First-principles data

| crystal | space group | system | theory | Fermi surface complexity factor at an electron concentration of 10¹⁹ cm⁻³ and 300 K | ratio of the maximum n-type power factor along the best axis to the worst-axis power factor at the same carrier concentration and 300 K | p-type complexity factor Nv*K* at 300 K and p = 10¹⁹ cm⁻³ | p-type power factor anisotropy at 300 K (best-axis peak over worst-axis value at the same doping) |
|---|---|---|---|---|---|---|---|
| InTiTaO6 | P4_2nm, No. 102 | temperature: 300, doping: 19 | DFT-r2SCAN | 0.9 | 1.8 | 0.90 | 1.4 |